Calculated properties

Q: What does DFT-r2SCAN give for Al3 Nb1 Zn2 (space group P4/mmm, No. 123)?
A: The resistivity times mean free path, ρλ (along c) is 13.48 10⁻¹⁶ Ω m².